LiFe6Ge4 in R-3m / r2SCAN meta-GGA / colour parameter L*: 77 / CIELAB a*: 1 / CIELAB b* (+ yellow, − blue): 0.00 / CIELAB chroma C*: 1
Y$_{2}$Ni$_{2}$Ga$_{7}$Ge in #107 / r2SCAN meta-GGA / colour parameter L*: 82 / CIELAB a*: -2 / CIELAB b* (+ yellow, − blue): 3 / CIELAB chroma C*: 3
Cu5GeP in P4/mmm / r2SCAN meta-GGA / colour parameter L*: 66 / CIELAB a*: 9 / CIELAB b* (+ yellow, − blue): -9 / CIELAB chroma C*: 12
Ba$_{3}$GaAlGe$_{2}$ in #44 / r2SCAN meta-GGA / colour parameter L*: 71 / CIELAB a*: 1 / CIELAB b* (+ yellow, − blue): -3 / CIELAB chroma C*: 4
Fe$_{5}$Sn in #164 / r2SCAN meta-GGA / colour parameter L*: 77 / CIELAB a*: 3 / CIELAB b* (+ yellow, − blue): 3 / CIELAB chroma C*: 4
MgZr$_{3}$Mn$_{2}$ in #123 / r2SCAN meta-GGA / colour parameter L*: 79 / CIELAB a*: 2 / CIELAB b* (+ yellow, − blue): 2 / CIELAB chroma C*: 3
Y$_{5}$Tl$_{3}$ in #193 / r2SCAN meta-GGA / colour parameter L*: 76 / CIELAB b* (+ yellow, − blue): 9 / CIELAB chroma C*: 10
Ti$_{4}$ZnGe$_{7}$ in #119 / r2SCAN meta-GGA / colour parameter L*: 79 / CIELAB a*: -2 / CIELAB b* (+ yellow, − blue): 1 / CIELAB chroma C*: 2
RhAu$_{2}$Zn$_{2}$ in #65 / r2SCAN meta-GGA / colour parameter L*: 82 / CIELAB a*: 2 / CIELAB b* (+ yellow, − blue): 9 / CIELAB chroma C*: 9
La$_{2}$RhIr in #11 / r2SCAN meta-GGA / colour parameter L*: 81 / CIELAB a*: -2 / CIELAB b* (+ yellow, − blue): 2 / CIELAB chroma C*: 3
Sc$_{4}$C$_{2}$AsS in #187 / r2SCAN meta-GGA / colour parameter L*: 70 / CIELAB a*: -3 / CIELAB b* (+ yellow, − blue): -2 / CIELAB chroma C*: 4
VMo$_{2}$Ir$_{3}$ in #47 / r2SCAN meta-GGA / colour parameter L*: 83 / CIELAB a*: -2 / CIELAB b* (+ yellow, − blue): 0.00 / CIELAB chroma C*: 2